PBEsol run on Au2NbW [Pmmm], at the lattice parameters of NbWIr2 finished: mean density of states in a window of roughly ±0.2 eV centred on E_F = 0.941 states/eV per atom, average v_F = 3.834 10⁵ m/s, ρ_0λ averaged over transport directions = 6.880 10⁻¹⁶ Ω m²